Computed values

crystal & symmetry & method & result \\
\hline
M'-LuO₄Ta & P2/c, No. 13 & DFT-r2SCAN & electron Fröhlich coupling constant 3.74; polaron binding energy E_pol (electron) 263 meV; polaron effective mass m*_p (electron) 5.3 m_e; Fröhlich polaron coupling constant for holes 4.00; binding energy of the hole polaron 282 meV; polaron mass for holes 6.9 m_e \\
rhombohedral BBe₂F₂O₃Rb & R3̄c, No. 167 & DFT-r2SCAN & electron Fröhlich coupling constant 3.42; polaron binding energy E_pol (electron) 196 meV; polaron effective mass m*_p (electron) 1.2 m_e; mean longitudinal optical phonon energy 54 meV \\